Simulation summary

- Na3Tb3ZrS8 (space group #166): r2SCAN average electron effective mass 0.77 mₑ
- RbSnBr2Cl (space group I4/mcm): r²SCAN+rVV10 shifted to the HSE06 gap ordinary refractive index at 589 nm 2.54, index of refraction along c at a wavelength of 589 nm 2.40
- CaLaPuO6 (space group #163): r²SCAN+U energy above the convex hull 71 meV atom⁻¹, mass per unit volume 6.14 g/cm³
- SrMgAuSi2 (space group #119): r²SCAN-L average DOS within approximately ±0.2 eV of the Fermi level 0.235 states/eV per atom
- MgZnSe2 (space group #115), Zn antisite on the Se site (Zn_{Se}), in the growth that favours it most: r²SCAN+rVV10 with HSE06 band edges (remark: further charges may be stable) ΔE_f(q = -2) with the Fermi energy at the VBM 9.35 eV
- Lu2Sc2InN5 (space group #160): HSE06 computed band gap 1.5 eV
- anatase TiO2, vacancy-H pair (V_{O}–H_{i}): HSE06 magnetic moment (q = +3) 0 Bohr magnetons
- Y3Sc2Al3O12 garnet: r2SCAN bulk modulus B 171 GPa